Calculations on orthorhombic HgO with r²SCAN+rVV10 yield a magnetic moment of 0.00 μB per formula unit.

Calculations on Pd5Au (space group C2/m) with r2SCAN yield a magnetic moment of 1.69 μB per formula unit.

With r2SCAN, we obtain for ScHfB4 (space group No. 51) a magnetic moment of 0.00 μB per formula unit.

With r2SCAN, we obtain for CrNi15Sb4 (space group No. 123) a magnetic moment of 4.03 μB per formula unit.